At the r²SCAN with HSE06 band edges level, S on F's site in SrCF in C2/m (in the growth that favours it most) shows a formation energy E_f of the defect with charge +3 for a Fermi level at the top of the valence band of -0.32 eV, a formation energy E_f of the defect with charge +2 for a Fermi level at the top of the valence band of 0.78 eV, a formation energy E_f of the defect with charge +1 for a Fermi level at the top of the valence band of 0.88 eV, a formation energy E_f of the defect with charge 0 for a Fermi level at the top of the valence band of 4.62 eV and a formation energy E_f of the defect with charge -1 for a Fermi level at the top of the valence band of 6.57 eV.
According to r²SCAN+rVV10, the IrTe₂/1L PtSe₂ junction has a Wad (unrelaxed) of 0.349 J/m^2, an interface distance d of 3.16 Å and a contact work function of 5.14 eV.
According to r²SCAN+rVV10 with HSE06 band edges, the tetragonal CsAgO(101)/monoclinic B₄C(010) heterojunction has a hole barrier from CsAgO into B₄C of -0.467 eV and an electron barrier from B₄C into CsAgO of -1.52 eV.
At the a search for hops corrected in HSE06 (with a learned potential, which alone relaxed some or all structures) level, zinc beryllium selenide (ZnBeSe₂) in I-42d, tetragonal (ion: Zn, by: vacancy, directions: 1) shows a HSE06 hybrid-functional diffusion barrier of zinc vacancies along the easiest route of 0.94 eV.
According to r2SCAN, MnIr₃ intermetallic in P6₃/mmc, hexagonal has a maximum magnetic moment on an individual atom of 3.32 μ_B, a saturation magnetisation μ_0M_s of 0.00 T, an abs((N_↑ − N_↓)/(N_↑ + N_↓)) at EF of 0.00 % and an energy of the lowest non-ferromagnetic order relative to the ferromagnetic state of -98 meV per magnetic atom.
According to r²SCAN+rVV10, C₈H₉NO₃ in P2₁, monoclinic has a principal component of the electric field gradient at the nitrogen site of -7.06 ×10²¹ V/m², a ηQ(N) of 0.23, an absolute value of the nuclear quadrupole coupling constant of nitrogen of 3.49 MHz and a highest N NQR frequency of 2.82 MHz.
According to r2SCAN, LaCuPb intermetallic in P6₃/mmc, hexagonal has an average atomic basin volume of lanthanum from Bader analysis of 24.1 Å3, an average atomic basin volume of copper from Bader analysis of 19.7 Å3 and an average atomic basin volume of lead from Bader analysis of 33.8 Å3.
At the r2SCAN level, HfPr₃As₂F₇ in P-3, trigonal (remark: 4f moments left out) shows a magnetic moment of 0.00 μ_B/atom.
According to r²SCAN+D3(BJ)-ATM+SOC, TaNbZn₆ intermetallic in Pmm2, orthorhombic (remark: doubtful: it includes the strain energy of another functional's geometry) has an energy relative to the composition-weighted average of TaZn₃ and NbZn₃ in their P-6m2 forms of 1.652 meV per atom.
According to r2SCAN, SrIn2Sn3 in C2/c has an absorptive part of the interband relative permittivity at 0.5 eV of 138, an absorptive part of the interband relative permittivity at 0.75 eV of 92, an absorptive part of the interband relative permittivity at 1 eV of 59, an absorptive part of the interband relative permittivity at 1.25 eV of 46, an absorptive part of the interband relative permittivity at 1.5 eV of 36 and an absorptive part of the interband relative permittivity at 2 eV of 25.
At the r²SCAN+rVV10 level, Tl3NdDy2Te6 in C2/m shows an enthalpy of formation of -1.24 eV per atom.
According to PBEsol, sodium zinc arsenide (NaZnAs) in P-6m2, hexagonal has a volume of 22.5 Å³/atom.